Va(O) in Cd(CH4N2S)2(SCN)2·2H2O in P-1, No. 2 (host decomposition products as atomic reservoirs) was studied in r2SCAN+rVV10 with HSE06 band edges (remark: further charges may be stable), where its midgap formation energy equals 1.11 eV.